Calculated properties

Q: What does PBEsol give for Ni₈Sn₂Sb [Immm, orthorhombic]?
A: The unit cell volume is 291.2 Å³ and the number of formula units Z is 2.

Task: estimate the PBEsol result for MnFeNi [P3m1, trigonal].
Answer: unit cell volume 30.54 Å³ and number of atoms in the cell 3

Q: What does PET-OMat-S (machine-learned potential) give for AgNiAsCl [R3m, rhombohedral]?
A: The volume of the unit cell (hexagonal axes) is 222.2 Å³, the number of formula units Z is 3 and the volume per atom is 18.52 Å³.

Q: What does r²SCAN+D3(BJ)-ATM give for LaLu₃Te₄F₄ [Imm2, orthorhombic]?
A: The unit cell volume is 505.2 Å³ and the number of formula units Z is 2.